* TiNiGa [I4mm]: DFT-r2SCAN ΔH$_{f}$ -0.44 eV atom⁻¹
* VRh2 [Pnma]: DFT-r2SCAN ΔH$_{f}$ -0.42 eV atom⁻¹
* MgAgAuGeS4 [I-4]: MACE-MPA-0 (machine-learned potential) ΔH$_{f}$ -0.47 eV atom⁻¹
* Sn$_{2}$TiTe$_{6}$ [C2/m]: vdW-DF2 (remark: doubtful: it includes the strain energy of another functional's geometry) ΔH$_{f}$ -0.13 eV atom⁻¹
* Tb$_{4}$PtGa$_{12}$ [Im-3m]: DFT-r2SCAN ΔH$_{f}$ -0.69 eV atom⁻¹
* CaAgAsO4 [Cmcm]: DFT-r2SCAN ΔH$_{f}$ -1.84 eV atom⁻¹
* Ba$_{5}$Al$_{2}$As$_{6}$ [Pbam]: r²SCAN+rVV10 ΔH$_{f}$ -1.16 eV atom⁻¹
* Ge4Se3Te, sheet: PBEsol+SOC (remark: doubtful: it includes the strain energy of another functional's geometry) ΔH$_{f}$ -0.12 eV atom⁻¹
* ordered Sn$_{0.1}$Ge$_{0.1}$Si$_{0.8}$ [R3m]: DFT-HSE06 (remark: doubtful: it includes the strain energy of another functional's geometry) ΔH$_{f}$ 0.07 eV atom⁻¹
* Lu$_{2}$PSe [R-3m]: r²SCAN+rVV10 ΔH$_{f}$ -1.93 eV atom⁻¹
* RbCo(SO$_{4}$)$_{2}$ [P-1]: r²SCAN+U ΔH$_{f}$ -1.64 eV atom⁻¹
* KGeSe$_{3}$ [Cc]: DFT-r2SCAN ΔH$_{f}$ -0.69 eV atom⁻¹
* KSc$_{28}$As$_{24}$Te$_{8}$ [P-3m1]: r²SCAN+rVV10 ΔH$_{f}$ -1.51 eV atom⁻¹
* RhPt [R-3m]: DFT-r2SCAN ΔH$_{f}$ 0.00 eV atom⁻¹
* Al2CO [R-3m]: DFT-r2SCAN ΔH$_{f}$ -1.45 eV atom⁻¹
* La$_{2}$GaAl$_{2}$Sn [Ama2]: PET-MAD-S 1.6 (machine-learned potential) ΔH$_{f}$ -0.71 eV atom⁻¹